Simulation summary

IrPd2Zn5 (#139) was studied in DFT (PBEsol), where its unit cell volume equals 217.9 Å³, its number of formula units Z equals 2 and its volume per atom equals 13.62 Å³. Within r2SCAN+SOC, NbZr2C (#63) is found to have a unit cell volume of 268.0 Å³, a number of formula units Z of 4 and a volume per atom of 16.75 Å³. Within HSE06 hybrid DFT, SrH2CdO2Cl2 (#156) is found to have a unit cell volume (8 atoms) of 135.3 Å³ and a volume per atom of 16.91 Å³. In2CO (#166) was studied in DFT (PBE), where its unit cell volume (hexagonal axes, Z = 3) equals 169.6 Å³. ZnMnCl4 (P2/m) was studied in r2SCAN+U+rVV10, where its unit cell volume equals 131.5 Å³ and its number of formula units Z equals 1. Within r2SCAN meta-GGA, CaHfS2 (P63/mmc) is found to have a unit cell volume (8 atoms) of 156.1 Å³ and a volume per atom of 19.51 Å³. MgV5H6 (C2/m) was studied in r2SCAN meta-GGA, where its unit cell volume equals 211.0 Å³ and its number of formula units Z equals 2. CaPd7 (Fm-3m) was studied in HSE12, where its unit cell volume (32 atoms) equals 507.1 Å³. Within r2SCAN meta-GGA, Sc5Sn2 (#15) is found to have a unit cell volume of 653.0 Å³ and a number of formula units Z of 4. Within DFT (PBEsol), GeSiO4 (#12) is found to have a unit cell volume (24 atoms) of 229.3 Å³. Within DFT (PBEsol), LiAlPI (#186) is found to have a unit cell volume (8 atoms) of 206.2 Å³. Within r2SCAN meta-GGA, TaW3 (#123) is found to have a unit cell volume (4 atoms) of 65.36 Å³ and a volume per atom of 16.34 Å³.